First-principles data

## AlBS$_{3}$ (space group Cmc2$_{1}$)
r2SCAN+rVV10 and r2SCAN results
Fröhlich coupling constant α for electrons: 0.749
electron-polaron binding energy E$_{b}$: 45 meV
conduction-band polaron mass: 0.56 m0
α$_{h}$: 1.25
hole-polaron binding energy E$_{b}$: 75 meV
effective longitudinal optical phonon frequency: 59 meV

## Ca$_{2}$HfO$_{4}$ (space group Pbca)
r2SCAN+SOC results
magnitude of the valence-band spin splitting: 0.00 meV
VB spin-splitting coefficient α: 0.00 eV Å
spin splitting of the conduction band: 0.00 meV
conduction-band spin-splitting coefficient α: 0.00 eV Å

## SrPdZnGe$_{2}$ (space group I$\bar{4}$m2)
DFT (r2SCAN) results
DOS near E$_{F}$ (about ±0.4 eV): 0.317 states/eV per atom

## Bi on BAs(001)
DFT (r2SCAN) results
interface energy: 0.666 J/m2

## FePt$_{3}$Zn (space group C2/c)
r2SCAN+SOC results
Fe orbital moment for magnetization along the b axis: 0.071 μB
m$_{L}$(Fe) with the spin axis along [1 0 0.57]: 0.041 μB

## Sn$_{4}$SSe$_{2}$Te (space group Cmmm), on the lattice of Pb4SSe2Te
SevenNet-0 (machine-learned potential) results
lowest zone-center optical phonon frequency (negative if imaginary): -92.31 cm-1

## TaW (space group Fd$\bar{3}$m)
DFT (r2SCAN) results
wavelength of the reflectance dip: 390 nm
reflectance at the dip: 49 %

## Pd$_{3}$Pt$_{2}$Au$_{4}$ (space group C2/m)
DFT (r2SCAN) results
Pd 4d orbital occupancy per atom: 9.3
normalized first moment of the occupied Pd 4d projected density of states about E$_{F}$: -2.24 eV
Pt 5d orbital occupancy per atom: 9.1
normalized first moment of the occupied Pt 5d projected density of states about E$_{F}$: -2.57 eV
Au 5d orbital occupancy per atom: 9.7
normalized first moment of the occupied Au 5d projected density of states about E$_{F}$: -4.02 eV

## C$_{13}$H$_{16}$ClCuN$_{3}$O$_{3}$ (space group P$\bar{1}$)
r2SCAN+rVV10 results
formation energy per atom: -0.28 eV/atom

## SrCaCdP$_{2}$ (space group Cmc2$_{1}$), at 300 K
r2SCAN+rVV10 results
a-axis lattice thermal conductivity of a single 100 nm grain: 2.5 W/(m K)
intragranular κ$_{lat}$ along the b axis (grain size 100 nm): 1.3 W/(m K)
lattice contribution to the thermal conductivity along c within one grain of size 100 nm: 1.5 W/(m K)

## Hf2TiNi9 (space group R-3m), (01-12) surface, no spin
DFT (r2SCAN) results
E$_{surf}$: 2.46 J/m2

## La$_{2}$ScAlO$_{6}$ (space group P2$_{1}$/c), at 300 K
DFT (r2SCAN) results
phonon thermal conductivity along the a axis: 5.2 W/(m K)
lattice thermal conductivity κ$_{l}$ in the b direction: 4.9 W/(m K)
κ$_{L}$ along c: 4.5 W/(m K)

## MnRh$_{4}$Zn$_{3}$ (space group Pmmm)
DFT (PBEsol) results
current-weighted carrier mean free path ℓ (300 K): 11 nm
conductivity spin polarization (σ$_{maj}$ − σ$_{min}$)/(σ$_{maj}$ + σ$_{min}$): -37 %

## tetragonal NbVPt3Zn intermetallic (space group I4/mmm)
hybrid DFT (HSE06) results
V/N: 14.7 A^3/atom

## Mn$_{3}$GeC (space group Pm$\bar{3}$m)
DFT (r2SCAN) results
mass density: 6.47 g/cm3
formation energy with respect to competing phases: 52 meV atom⁻¹
atomisation energy per atom: 4.33 eV/atom
DOS at E$_{F}$: 0.66 per eV per atom

## Al$_{2}$Ti$_{2}$O$_{7}$ (space group C2/c), at 6 GPa
TM results
theoretical minimum direct band gap: 3.610 eV

## Cd$_{2}$Zn$_{2}$SeS$_{3}$ (space group C2)
perturbation theory (r2SCAN) results
ε$_{∞}$ used in AMSET: 5.7

## NaTbF4 (space group I41/amd)
hybrid DFT (HSE06) results
remark: 4f levels left out
theoretical minimum direct band gap: 9.22 eV

## Nb$_{2}$PtPd$_{3}$ (space group Pmm2), +1.5% biaxial strain in the (100) plane, other dimensions held
DFT (r2SCAN) results
DOS near E$_{F}$ (about ±0.2 eV): 0.611 states/eV per atom
E$_{strained}$ − E$_{unstrained}$: 10.93 meV atom⁻¹
mean in-plane stress σ$_{∥}$ (positive = tensile): 7.317 GPa

## Fr$_{2}$TlCeF$_{6}$ (space group Fm$\bar{3}$m)
r2SCAN+U shifted to the HSE06 gap results
refractive index in the long-wavelength limit: 1.59
ε$_{inf}$: 2.51
refractive index at 589 nm: 1.60
Abbe's number: 52
direct optical absorption onset E$_{onset}$ at 1 μm⁻¹: 5.42 eV
theoretical onset–gap separation (E$_{onset}$ − E$_{gap}$): 1.66 eV

## Sr$_{2}$Hf$_{3}$S$_{8}$ (space group C2/m)
PET-MAD-S 1.6 (machine-learned potential) results
lowest zone-center optical phonon frequency (negative if imaginary): 62.23 cm-1

## Ca$_{3}$Al$_{3}$N$_{5}$ (space group P$\bar{1}$)
r2SCAN+rVV10 results
formation energy per atom: -1.45 eV/atom

## CuInSeS (space group Cc)
DFT (r2SCAN) results
bulk modulus B$_{0}$: 67 GPa

## Ti2RhAl3 (space group P3m1)
hybrid DFT (HSE06) results
DOS near E$_{F}$ (about ±0.2 eV): 0.361 states/eV per atom